Simulation summary

Crystal & Case & Theory & Remark & Result \\
\hline
glassy O$_{0.6667}$Ti$_{0.3333}$ & interstitial Au atom, averaged over sites & HSE06 hybrid DFT & this method missed its lab check; a learned potential made the glass; only 2 of 6 sites gave a value & ε$_{vert}$(-1→0) − E$_{VBM}$ 2.09 eV; vertical CTL (-1 → 0) depth from the CBM 2.14 eV \\
glassy O$_{0.6364}$Zr$_{0.1818}$Al$_{0.1818}$ & B substituting for Al, averaged over sites & HSE06 hybrid DFT & this method missed its lab check; a learned potential made the glass; only 1 of 6 sites gave a value & ε$_{vert}$(+1→0) − E$_{VBM}$ 3.53 eV; vertical CTL (+1 → 0) depth from the CBM 2.02 eV \\
glassy O$_{0.75}$W$_{0.25}$ & F substituting for O, averaged over sites & HSE06 hybrid DFT & this method missed its lab check; a learned potential made the glass & ε$_{vert}$(0→+1) − E$_{VBM}$ 2.45 eV; vertical CTL (0 → +1) depth from the CBM 1.34 eV \\
amorphous HfAl2O5 & Ru on Al's site, mean over sites & HSE06 hybrid DFT & this method missed its lab check; a learned potential made the glass & ε$_{vert}$(+1→0) − E$_{VBM}$ 3.86 eV; vertical CTL (+1 → 0) depth from the CBM 1.87 eV; ε$_{vert}$(0→+1) − E$_{VBM}$ 1.27 eV; vertical CTL (0 → +1) depth from the CBM 4.46 eV; ε$_{vert}$(0→-1) − E$_{VBM}$ 4.76 eV; vertical CTL (0 → -1) depth from the CBM 0.97 eV \\
glassy Si$_{0.4}$N$_{0.4}$O$_{0.2}$ & Ni substituting for Si, averaged over sites & HSE06 hybrid DFT & this method missed its lab check in oxides; a learned potential made the glass & ε$_{vert}$(-2→-1) − E$_{VBM}$ 1.47 eV; vertical CTL (-2 → -1) depth from the CBM 3.31 eV \\
amorphous Y2O3 & W on Y's site, mean over sites & HSE06 hybrid DFT & this method missed its lab check; a learned potential made the glass & ε$_{vert}$(-1→0) − E$_{VBM}$ 3.25 eV; vertical CTL (-1 → 0) depth from the CBM 1.91 eV \\
amorphous MgAl2O4 & interstitial C, mean over sites & HSE06 hybrid DFT & this method missed its lab check; a learned potential made the glass; only 1 of 6 sites gave a value & ε$_{vert}$(-2→-3) − E$_{VBM}$ 5.93 eV; vertical CTL (-2 → -3) depth from the CBM -0.92 eV \\
glassy N-Si (42.9 at.% Si, balance N) & Sr substituting for Si, averaged over sites & HSE06 hybrid DFT & this method missed its lab check in oxides; a learned potential made the glass & ε$_{vert}$(-1→-2) − E$_{VBM}$ 2.83 eV; vertical CTL (-1 → -2) depth from the CBM 1.42 eV \\
glassy O$_{0.6364}$La$_{0.1818}$Si$_{0.1818}$ & interstitial H atom, averaged over sites & HSE06 hybrid DFT & this method missed its lab check; a learned potential made the glass; only 2 of 6 sites gave a value & ε$_{vert}$(0→-1) − E$_{VBM}$ 5.82 eV; vertical CTL (0 → -1) depth from the CBM 0.21 eV \\
glassy O$_{0.6}$Zn$_{0.2}$Sn$_{0.2}$ & La substituting for Sn, averaged over sites & HSE06 hybrid DFT & this method missed its lab check; a learned potential made the glass; often inside a band & ε$_{vert}$(0→-1) − E$_{VBM}$ 2.47 eV; vertical CTL (0 → -1) depth from the CBM 0.00 eV \\
glassy O$_{0.6364}$La$_{0.1818}$Hf$_{0.1818}$ & Si substituting for Hf, averaged over sites & HSE06 hybrid DFT & this method missed its lab check; a learned potential made the glass; only 3 of 6 sites gave a value & ε$_{vert}$(+1→0) − E$_{VBM}$ 2.75 eV; vertical CTL (+1 → 0) depth from the CBM 2.58 eV \\
glassy O$_{0.7143}$Ta$_{0.2857}$ & F substituting for O, averaged over sites & HSE06 hybrid DFT & this method missed its lab check; a learned potential made the glass & ε$_{vert}$(0→+1) − E$_{VBM}$ 3.78 eV; vertical CTL (0 → +1) depth from the CBM 1.11 eV \\